Simulation summary

Formula & Symmetry & Functional & Result \\
\hline
KLiBi2O6 & R3 & PBEsol+D3(BJ) & cell volume (hexagonal axes) 411.0 Å³; number of atoms in the cell 30 \\
Ta3NbN4O4 & Cm & LDA+U & volume of the conventional unit cell 314.8 Å³; number of atoms in the cell 24 \\
monoclinic Ba3SrAg4S6 & Cm & PET-OMAD-S (machine-learned potential) & volume of the unit cell (28 atoms) 674.8 Å³ \\
anatase TiO2 & I41/amd & GFN1-xTB (tight binding) & volume of the unit cell 122.1 Å³; number of formula units Z 4 \\
hexagonal V2CGe & P63/mmc & LDA & volume of the conventional unit cell 90.14 Å³; number of atoms in the cell 8 \\
cubic Cu2IrGa & Fm-3m & PET-OMat-S (machine-learned potential) & unit cell volume 212.6 Å³; number of formula units Z 4 \\
tetragonal BaZn2GeAl & I4mm & vdW-DF3-opt2 & unit-cell volume (10 atoms) 217.3 Å³ \\
orthorhombic Ag2Ga2SeTe3 & Fmm2 & PBEsol & volume of the conventional unit cell 766.6 Å³; number of formula units Z 4; volume per atom 23.96 Å³ \\
tetragonal CdHgI4 & P-4m2 & PET-OMat-S+D3(BJ) (machine-learned potential) & cell volume (6 atoms) 241.7 Å³ \\
Hg2Zn2S3Se & P3m1 & LDA & unit cell volume 178.8 Å³; number of formula units Z 1 \\
Fe3O2(BO3) & P2/m & r2SCAN+U & unit cell volume (18 atoms) 180.4 Å³; volume per atom 10.02 Å³ \\
Th2Ga3 & Cmcm & PBE & unit-cell volume (Z = 4) 477.2 Å³ \\
monoclinic Ga2TeSe2 & Cm & r2SCAN+D3(BJ) & cell volume 543.9 Å³; number of formula units Z 4 \\
orthorhombic TiNb2Co9 & Cmmm & PET-OMat-S (machine-learned potential) & unit cell volume 284.9 Å³; number of formula units Z 2; volume per atom 11.87 Å³ \\
tetragonal NaZrNTe & P4/nmm & HSEsol & unit cell volume (8 atoms) 183.2 Å³ \\
hexagonal BaAg2 & P6/mmm & r2SCAN & volume of the unit cell 89.10 Å³; number of formula units Z 1 \\